## Pd6Te5S (R32)
PBEsol results
volume of the unit cell (hexagonal axes): 727.3 Å³
number of atoms in the cell: 36